DFT results

SrNb2O6 [#26] / r2SCAN / volume of the conventional unit cell (18 atoms) 248.4 Å³
LiY2Ge [Fm-3m] / r2SCAN / volume of the conventional unit cell 357.9 Å³ / number of formula units Z 4
KTlPb2Br6 [#146] / r2SCAN / volume of the conventional unit cell (hexagonal axes, Z = 3) 1157 Å³
LaSe2 [#71] / optB88-vdW / volume of the conventional unit cell (12 atoms) 356.8 Å³ / volume per atom 29.74 Å³
Xe [P63/mmc] / vdW-DF3-opt2 / volume of the conventional unit cell 113.8 Å³ / number of atoms in the cell 2 / volume per atom 56.89 Å³
ZnSiSb2 [#123] / MACE-MPA-0 (machine-learned potential) (remark: doubtful: it relaxed to a cell whose proportions differ from the given one's by over 8%) / volume of the conventional unit cell 87.36 Å³ / number of atoms in the cell 4
AgZn2AlTe4 [#121] / r2SCAN+rVV10 / volume of the conventional unit cell 466.6 Å³ / number of formula units Z 2 / volume per atom 29.16 Å³
RbTlMgF6 [#74] / r2SCAN / volume of the conventional unit cell (36 atoms) 619.6 Å³
MgMn2Au8 [#12] / r2SCAN / volume of the conventional unit cell 374.9 Å³ / number of formula units Z 2 / volume per atom 17.04 Å³
Hg2Be3S3Te2 [#160] / r2SCAN+D3(BJ)-ATM / volume of the conventional unit cell (hexagonal axes) 649.3 Å³ / number of atoms in the cell 30
Zr2InN MAX phase / PBEsol / volume of the conventional unit cell 136.3 Å³ / number of atoms in the cell 8 / volume per atom 17.04 Å³
TaWC [#156] / PET-OMAD-S (machine-learned potential) / volume of the conventional unit cell 38.74 Å³ / number of atoms in the cell 3 / volume per atom 12.91 Å³
RbMnCrTe3 [#156] / r2SCAN+rVV10 / volume of the conventional unit cell 173.0 Å³ / number of atoms in the cell 6 / volume per atom 28.84 Å³
Mg3Al [#221] / PET-OMat-S (machine-learned potential) / volume of the conventional unit cell (4 atoms) 84.08 Å³
CsHgScTe3 [#63] / HSEsol / volume of the conventional unit cell (Z = 4) 825.6 Å³ / volume per atom 34.40 Å³
Mn2P [#189] / PBE / volume of the conventional unit cell 104.1 Å³ / number of formula units Z 3 / volume per atom 11.56 Å³
Li4FeHfO6 [#5] / r2SCAN+U / volume of the conventional unit cell (24 atoms) 223.7 Å³
ordered Si0.5Sn0.5 [#166] / PET-OMAD-S (machine-learned potential) / volume of the conventional unit cell (hexagonal axes) 318.0 Å³ / number of atoms in the cell 12 / volume per atom 26.50 Å³
YGa2 [#191] / SevenNet-0 (machine-learned potential) / volume of the conventional unit cell 63.52 Å³ / number of atoms in the cell 3 / volume per atom 21.17 Å³
SnSi6C7 [I-4m2] / r2SCAN / volume of the conventional unit cell (Z = 2) 309.4 Å³ / volume per atom 11.05 Å³
InSbGaAl2As5 [Cm] / PBE+D3 / volume of the conventional unit cell (20 atoms) 521.7 Å³
NaMgAlH6 [#102] / r2SCAN / volume of the conventional unit cell 181.3 Å³ / number of atoms in the cell 18
ordered Ba0.75Sr0.25Au2AlSn [#107] / PBEsol / volume of the conventional unit cell (40 atoms) 937.3 Å³ / volume per atom 23.43 Å³
IrPtNi2Si5 [Imm2] / N12 / volume of the conventional unit cell (18 atoms) 250.6 Å³
SrSn2Se5 [#12] / r2SCAN / volume of the conventional unit cell 4638 Å³ / number of formula units Z 20 / volume per atom 28.99 Å³
SrLaNi8B2 [#191] / r2SCAN / volume of the conventional unit cell 153.5 Å³ / number of atoms in the cell 12
Cs3SiF7 [#127] / r2SCAN / volume of the conventional unit cell 420.9 Å³ / number of formula units Z 2
Rb2AgVTe2Se2 [#43] / r2SCAN+rVV10 / volume of the conventional unit cell 2147 Å³ / number of formula units Z 8
Pb6(Te2O6)(TeO3)2Br4 [#12] / r2SCAN+rVV10 / volume of the conventional unit cell 1016 Å³ / number of formula units Z 2
Ag2O3 [#43] / r2SCAN / volume of the conventional unit cell (Z = 8) 499.6 Å³ / volume per atom 12.49 Å³
calcite CaCO3 / r2SCAN / volume of the conventional unit cell (hexagonal axes) 366.9 Å³ / number of atoms in the cell 30 / volume per atom 12.23 Å³
Rb4SrI6 [#167] / r2SCAN / volume of the conventional unit cell (hexagonal axes, 66 atoms) 3188 Å³